Computed values

When Ru2Ge3 in P-4c2 is calculated with HSE06 + SOC, the thermopower S (undoped, a direction, 600 K) is 361 μV K⁻¹, the thermopower S (undoped, a direction, 900 K) is 232 μV K⁻¹, the Sc (undoped, 600 K) is 627 μV K⁻¹ and the Sc (undoped, 900 K) is 414 μV K⁻¹.

We ran r²SCAN on a neutral La vacancy in LaPt3Al2 in Cmcm (24-atom cell) and found that its mean outward relaxation of the nearest neighbours around the defect is -0.251 Å and its maximum change in position of a host atom is 0.330 Å.

When Rb2CuBr2Cl2 in Cmce is calculated with r²SCAN+rVV10, the shear modulus of elasticity is 7.7 GPa, the E-modulus is 20.4 GPa, the Poisson's coefficient ν is 0.32, the mass density is 3.75 g cm⁻³, the B is 19.2 GPa and the universal anisotropy is 3.4.

We ran r²SCAN on niobium iron antimonide (NbFeSb) in F-43m and found that its powder d_eff is 106 pm/V, its largest nonlinear optical coefficient d with fundamental and second harmonic polarised in the same direction is 145 pm/V, its refractive index n is 4.695 and its nonlinear optical Miller delta δM is 0.011 pm/V.

When NbP2 in C2/m is calculated with HISS, the lowest zone-centre optic mode frequency (negative when imaginary) is 190.7 cm^-1.

We ran r²SCAN+rVV10 on InPu2Cl6 in P-31m and found that its formation energy relative to the convex hull is 153 meV/atom, its cohesion energy is 4.07 eV per atom, its mass density is 4.62 g cm⁻³ and its energy of formation including the spin-orbit interaction is -2.033 eV per atom.

When Cl on O's site next to a vacancy of O in wurtzite ZnO in P63mc is calculated with HSE, the binding energy Eb (isolated defects minus complex) for (Cl_O-V_O)[+3] formed from Cl_O[+1] + V_O[+2] is -0.78 eV and the binding energy Eb (isolated defects minus complex) for (Cl_O-V_O)[+1] formed from Cl_O[+1] + V_O[0] is 0.10 eV.

We ran r²SCAN on lanthanum tantalate (LaTaO4) in C2/c (for T = 300 K) and found that its 50% thermal conductivity accumulation frequency at 100 nm grain size is 85 cm^-1 and its 90% thermal conductivity accumulation frequency at 100 nm grain size is 371 cm^-1.